Computed values

According to LDA, monoclinic Sc<sub>2</sub>AlN<sub>3</sub> in #11 has a volume of the conventional unit cell (12 atoms) of 120.3 Å³ and a volume per atom of 10.03 Å³.

According to r²SCAN, triclinic Li<sub>2</sub>ZrV<sub>2</sub>O<sub>5</sub> in #2 has a volume of the conventional unit cell (20 atoms) of 192.8 Å³.

At the r2SCAN+rVV10 level, orthorhombic Sn(NH<sub>3</sub>)<sub>2</sub>Br<sub>2</sub> in #44 shows a volume of the conventional unit cell (Z = 2) of 328.9 Å³ and a volume per atom of 14.95 Å³.

At the r²SCAN level, tetragonal La<sub>2</sub>Sc<sub>2</sub>In<sub>2</sub>O in #139 shows a volume of the conventional unit cell (14 atoms) of 349.0 Å³.